{"compound": "Al6C3N2", "space_group": "R-3m", "method": "r²SCAN", "remark": "may be too low, without LO-TO splitting", "largest phonon frequency in the Brillouin zone [1/cm]": 906}
{"compound": "Mn2Pd8Te", "space_group": "Immm, #71", "method": "r²SCAN", "density of states at the Fermi level [per eV per atom]": 0.36}
{"compound": "TaVPt2Se8", "space_group": "P-1", "method": "HSE", "remark": "doubtful", "computed VBM–CBM gap [eV]": 0.35}
{"compound": "cubic LiGa(110)/monoclinic Al2O3(100) interface", "method": "r2SCAN+rVV10", "remark": "this method failed a lab check: work of separation", "work per unit area to separate the interface into two free surfaces [J m⁻²]": 0.462}
{"compound": "ordered Ba0.25Sr0.25Ca0.5Se", "space_group": "P2/m, #10", "system": "at 300 K", "method": "r2SCAN+rVV10", "lattice thermal conductivity κL of an individual 100 nm crystallite along the a axis [W m⁻¹ K⁻¹]": 3.3, "lattice contribution to the thermal conductivity along b within one grain of size 100 nm [W m⁻¹ K⁻¹]": 3.8, "intragrain lattice thermal conductivity along c for a grain size of 100 nm [W m⁻¹ K⁻¹]": 3.2}
{"compound": "SrGeSe2", "space_group": "Pmc21", "method": "HSE", "formation energy per atom [eV atom⁻¹]": -1.22}
{"compound": "Sr6PdP", "space_group": "C2/m, #12", "method": "r2SCAN+rVV10", "nearest-neighbour bond length d(Sr–P) [Å]": 3.00, "nearest-neighbour bond length d(Sr–Pd) [Å]": 3.01}
{"compound": "SrFeO3", "space_group": "C2221", "method": "r2SCAN+U", "electron effective mass along the b axis [m0]": 0.34, "effective electron mass in the a direction [m0]": 1.7, "electron effective mass along [001] [m0]": 21}
{"compound": "CaMg5Se6", "space_group": "C2/m, #12", "method": "r2SCAN+SOC", "split-off energy Δso [eV]": 0.41, "spin-orbit-induced spin splitting in the valence band [meV]": 0.00, "k-linear spin-splitting coefficient of the valence band [eV Å]": 0.00, "magnitude of the conduction-band spin splitting [meV]": 0.00, "spin-splitting coefficient α for conduction electrons [eV Å]": 0.00}
{"compound": "Mg2InAl", "space_group": "R-3m", "method": "r²SCAN", "CIELAB lightness L*": 93, "a* value": -2, "b*": -1, "CIELAB chroma C*": 3}
{"compound": "HfTaAl6", "space_group": "P4/mmm, #123", "method": "r²SCAN", "G [GPa]": 107, "Young's modulus [GPa]": 251, "negative ratio of transverse to axial strain": 0.17, "volumetric mass density [g/cm³]": 6.64, "hydrostatic bulk modulus [GPa]": 128, "universal anisotropic index": 0.28}
{"compound": "SrAu3Si2", "space_group": "C2/m, #12", "method": "r²SCAN", "ratio of absorption cross-section to particle volume for a small sphere suspended in water at wavelengths of 400 to 700 nm [μm²/μm³]": 21, "ratio of absorption cross-section to particle volume for a small sphere suspended in water at wavelengths of 700 to 1350 nm [μm²/μm³]": 5.9}